| Formula | Symmetry | System | Functional | Remark | Result |
|---|---|---|---|---|---|
| NpTe3 | Cmcm | - | r2SCAN+rVV10 | - | mean Np Bader volume 22.2 Å3; mean Te Bader volume 33.7 Å3 |
| IrInSrO6 | P-31c | - | DFT (r2SCAN) | - | strontium electric field gradient (Vzz) -0.93 ×10²¹ V/m²; strontium electric field gradient (EFG) asymmetry parameter 0.01; unsigned quadrupole coupling constant (QCC) of Sr 6.86 MHz; highest-frequency Sr NQR line 1.14 MHz; indium electric field gradient (Vzz) 5.92 ×10²¹ V/m²; indium electric field gradient (EFG) asymmetry parameter 0.00 |
| ReBa2LiN4 | P2_1/m | Ba_i center | hybrid DFT (HSE06) | further charges may be stable | charge-state transition level (2+/+) referenced to the VBM 2.61 eV; charge-state transition level (2+/+) under the CBM 0.21 eV; charge-state transition level (+/0) referenced to the VBM 2.77 eV; charge-state transition level (+/0) under the CBM 0.05 eV |
| tetragonal thallium indium diselenide | I4/mcm | electrons as charge carriers | r2SCAN + spin-orbit coupling | The undoped crystal's own electrons and holes change the coefficient by 10 μV/K or more up to 10¹⁸ per cm³ at 900 K, and the second set's often at heavier doping and lower temperature too. Those values hang on the gap, and on giving electrons and holes the same relaxation time. r2SCAN usually makes a gap too narrow. HSE06 gives these bands a gap of 0.89 eV | (S²σ/τ)_max at T = 300 K subject to abs(S) ≥ 100 μV/K 3.1 ×10¹⁰ W/(m K² s); (S²σ/τ)_max at T = 600 K subject to abs(S) ≥ 100 μV/K 12 ×10¹⁰ W/(m K² s) |
| SiSF2 | Pnna | - | r2SCAN+rVV10 shifted to the HSE06 gap | - | index of refraction for a-polarized light (589 nm) 1.73; refractive index along the b axis at 589 nm 1.73; nc(589 nm) 1.62 |
| Pd2GeO6 | - | neutral Vac_O center (next to 2 Ge and 1 Pd) in a sheet, 27-atom cell | hybrid DFT (HSE06) | doubtful | ionization energy 7.80 eV |
| V4NbZr | F-43m | +1% uniaxial strain along [111] | PET-OMAD-S (machine-learned potential) | - | lowest optical phonon frequency at Γ (imaginary shown as negative) 129.7 1/cm |
| Cu6CaSb4 | P-6 | - | DFT (r2SCAN) | - | reflection dip wavelength λ_dip 480 nm; R_min at the reflectivity dip 50 % |
| Co6Mn5Sb | Immm | - | DFT (r2SCAN) | - | shear modulus μ 113 GPa; modulus of elasticity 285 GPa; Poisson's ratio ν 0.26; volumetric mass density 8.59 g/cm^3; K 196 GPa; universal anisotropy factor AU 0.46 |
| 4H-strontium manganite | P6_3/mmc | - | the RPA on the spins' coupling (on r2SCAN+U's orbitals) | - | RPA ferromagnetic stabilization energy -104 meV per magnetic atom |
| ZrPt6Ga | P4/mmm | - | DFT (r2SCAN) | - | ratio of absorption cross-section to particle volume for a small sphere suspended in water at wavelengths of 400 to 700 nm 8.7 μm²/μm³; ratio of absorption cross-section to particle volume for a small sphere suspended in water at wavelengths of 700 to 1350 nm 2.6 μm²/μm³ |
| PbSeS | P2/m | - | DFT (PBEsol) | - | calculated lowest direct band-gap energy E_dir 0.401 eV |